Formula & Space group & Method & Remark & Result \\
\hline
YRuRhB2 & I-4m2 & r2SCAN & - & ⟨V$_{Bader}$⟩(Y) 14.8 Å3; ⟨V$_{Bader}$⟩(Ru) 17.1 Å3; ⟨V$_{Bader}$⟩(Rh) 16.9 Å3; ⟨V$_{Bader}$⟩(B) 11.0 Å3 \\
GaP/AlAs$_{0.1875}$P$_{0.8125}$ heterojunction on GaP(001) & - & HSE06 + spin-orbit coupling & - & conduction band step from GaP to AlAs$_{0.1875}$P$_{0.8125}$ -0.619 eV; valence band step from AlAs$_{0.1875}$P$_{0.8125}$ to GaP 0.430 eV; theoretical bandgap of GaP 2.218 eV; theoretical bandgap of AlAs$_{0.1875}$P$_{0.8125}$ 2.029 eV \\
Rb$_4$KTl$_3$I$_8$ & R$\bar{3}$m & r²SCAN+rVV10 & - & atomic volume 45 Å³/atom \\
melt-quenched amorphous Hf–W–Ge–Ti–O (16.2 at.% Hf, 8.5 at.% W, 3.7 at.% Ge, 2.1 at.% Ti and 69.5 at.% O) & - & r²SCAN+rVV10 & a learned potential made the glass; the cells have voids & density ρ 6.94 g/cm^3 \\